{"formula": "Al2PSb", "sg": "P3m1", "xc": "PBEsol", "mass per unit volume [g/cm^3]": 3.490, "mean nearest-neighbour (NN) spacing [Å]": 2.452, "unit cell dimension a [Å]": 4.095, "c-axis lattice parameter [Å]": 6.774, "mean distance between the aluminum site and the 4 closest atoms [Å]": 2.524}
{"formula": "La1 Ni2 Th4", "sg": "Cmmm, #65", "case": "non-spin-polarized", "xc": "r2SCAN", "mass per unit volume [g/cm^3]": 10.50, "cohesive energy (E_coh) [eV per atom]": 5.45, "density of states at the Fermi energy [per eV per atom]": 1.346}
{"formula": "Ni4 Rh1 Sc1", "sg": "F-43m, #216", "xc": "PBEsol", "mass per unit volume [g/cm^3]": 8.64, "density of states at the Fermi energy [per eV per atom]": 1.26}
{"formula": "Cs1 Te2 Y1", "sg": "R-3m, #166", "xc": "r2SCAN+rVV10", "mass per unit volume [g/cm^3]": 5.09, "energy above the convex hull of competing phases [meV/atom]": -88, "cohesive energy (E_coh) [eV per atom]": 4.20}
{"formula": "trigonal magnesium arsenide", "xc": "r2SCAN", "mass per unit volume [g/cm^3]": 3.49, "cohesive energy (E_coh) [eV per atom]": 2.94, "experimental value": "Mg3As2 (phase not stated): density 3.15 g/cm³ (298 K)"}
{"formula": "Be3 Cu1", "sg": "P3m1, #156", "xc": "PBE", "mass per unit volume [g/cm^3]": 4.27, "energy above the convex hull of competing phases [meV/atom]": 39, "cohesive energy (E_coh) [eV per atom]": 3.75, "density of states at the Fermi energy [per eV per atom]": 0.22}
{"formula": "Au1 Cs2 K1 O1", "sg": "Cmcm, #63", "xc": "r2SCAN+rVV10", "mass per unit volume [g/cm^3]": 5.17, "energy above the convex hull of competing phases [meV/atom]": 39, "cohesive energy (E_coh) [eV per atom]": 2.66}
{"formula": "ordered Zr0.5Ti0.5Al", "sg": "P4/mmm, #123", "xc": "r2SCAN", "mass per unit volume [g/cm^3]": 4.54, "energy above the convex hull of competing phases [meV/atom]": 58, "cohesive energy (E_coh) [eV per atom]": 4.82, "density of states at the Fermi energy [per eV per atom]": 0.78}
{"formula": "Li4Mo5F19", "sg": "C2/c", "xc": "r2SCAN+U", "mass per unit volume [g/cm^3]": 4.25, "energy above the convex hull of competing phases [meV/atom]": 16}
{"formula": "Co1 Ga2 Li1", "sg": "Fm-3m, #225", "xc": "r2SCAN", "mass per unit volume [g/cm^3]": 6.97, "energy above the convex hull of competing phases [meV/atom]": 52, "cohesive energy (E_coh) [eV per atom]": 3.22, "density of states at the Fermi energy [per eV per atom]": 0.51}
{"formula": "Ga2Ti7O6", "sg": "C2/m", "xc": "r2SCAN+rVV10", "mass per unit volume [g/cm^3]": 5.39, "energy above the convex hull of competing phases [meV/atom]": -4, "cohesive energy (E_coh) [eV per atom]": 6.24, "density of states at the Fermi energy [per eV per atom]": 0.33}
{"formula": "Co1 Ga2 Mg1", "sg": "P2_1/c, #14", "xc": "PBE", "mass per unit volume [g/cm^3]": 6.01, "cohesive energy (E_coh) [eV per atom]": 3.22, "density of states at the Fermi energy [per eV per atom]": 0.22}